First-principles data

We ran HSE06 + SOC on mobile electrons in KSe₃ (#5) and found that its (S²σ/τ)_max at T = 300 K is 12 ×10¹⁰ W/(m K² s), its (S²σ/τ)_max at T = 600 K is 27 ×10¹⁰ W/(m K² s) and its (S²σ/τ)_max at T = 900 K is 36 ×10¹⁰ W/(m K² s). We ran r2SCAN on PbCeSi₂O₈ (#119) and found that its magnetic moment per atom is 0.00 μB per atom. We ran r2SCAN on PtGaSi (#166) and found that its B0 is 149 GPa. We ran r2SCAN+U shifted to the HSE06 gap on Mn₂O₃F (#74) and found that its calculated offset of the absorption onset above the band gap is 0.42 eV, its photon energy hν at the 10 per micron onset of direct absorption is 2.17 eV, its direct optical absorption coefficient α at λ = 589 nm is 2.9 per μm and its ideal solar cell efficiency for a 0.5 μm thick absorber with direct absorption only is 19.5 %. When CeMn₂Si₂ (#139) is calculated with PBEsol, the density of states N(E) averaged over approximately EF ± 0.4 eV is 1.590 states/eV per atom, the spin polarization ratio near the Fermi energy is -0.38 % and the largest single-site spin moment (m_max) is 1.801 μ_B. When a (100)-oriented surface of CaZrP (#129) (18.5 Å film) is calculated with r2SCAN, the WF is 3.45 eV. We ran r2SCAN on Sc₄As₂SeS (#10) and found that its E_form is -1.81 eV per atom. When CaAg₄Zn₂ (#139) is calculated with MACE-MPA-0 (machine-learned potential), the E_form is -0.20 eV per atom.